Computed values

crystal & space group & theory & result \\
\hline
Co9S8 & Fm-3m & r²SCAN & unit cell volume (Z = 4) 917.2 Å³ \\
Cr$_7$GaZn$_{23}$BiN$_{32}$ & Cm & r²SCAN & unit cell volume (128 atoms) 1473 Å³; volume per atom 11.51 Å³ \\
monoclinic sodium cobalt silicate & - & r²SCAN+U & unit cell volume (16 atoms) 201.6 Å³ \\
CoIn2 & I4/mcm & optB88-vdW & unit cell volume (Z = 4) 231.5 Å³; volume per atom 19.30 Å³ \\
C15 Al$_2$Ca & Fd-3m & PBE+D4 & unit cell volume 500.9 Å³; number of formula units Z 8; volume per atom 20.87 Å³ \\
aluminum sulfide (Al$_2$S$_3$) & R-3 & GGA-PBE & unit cell volume (hexagonal axes) 541.1 Å³; number of atoms in the cell 30; volume per atom 18.04 Å³ \\
C$_{18}$H$_{18}$Cl$_2$N$_2$O$_2$ & P-1 & PET-OMat-S+D3(BJ) (machine-learned potential) & unit cell volume (Z = 1) 417.1 Å³; volume per atom 9.930 Å³ \\
AuRhRu$_2$Ba$_2$B$_4$ & C222 & PET-OMat-S (machine-learned potential) & unit cell volume 365.1 Å³; number of atoms in the cell 20; volume per atom 18.26 Å³ \\
RhCu2 & P-3m1 & vdW-DF-C09 & unit cell volume 36.98 Å³; number of atoms in the cell 3 \\
ordered SrSe$_{0.25}$S$_{0.5}$Te$_{0.25}$ & Pmmm & GGA-PBEsol & unit cell volume (8 atoms) 239.0 Å³ \\
Sn$_6$Ir$_7$Dy$_4$ & Im-3m & r²SCAN & unit cell volume 662.3 Å³; number of atoms in the cell 34 \\
Ag$_5$MnSb$_2$ & Pmm2 & r²SCAN & unit cell volume (8 atoms) 155.4 Å³ \\